Calculated properties

Calculations on AgCu5Pd4 in P4/mmm, no. 123 with r2SCAN yield a plasma frequency of 5.87 eV, a Fermi-surface rms average of vF of 8.61 ×10⁵ m/s, a ρλ of 12.7 ×10⁻¹⁶ Ω m², a minimum unscreened plasma frequency of 5.74 eV, a maximum Drude plasma frequency of 5.94 eV and a resistivity–mean free path product along the best axis of 12.2 ×10⁻¹⁶ Ω m².
Calculations on Co4NiPt in Pmmm with r2SCAN yield a plasma frequency of 6.28 eV, a Fermi-surface rms average of vF of 4.38 ×10⁵ m/s, a ρλ of 7.44 ×10⁻¹⁶ Ω m², a minimum unscreened plasma frequency of 5.99 eV, a maximum Drude plasma frequency of 6.70 eV and a resistivity–mean free path product along the best axis of 6.22 ×10⁻¹⁶ Ω m².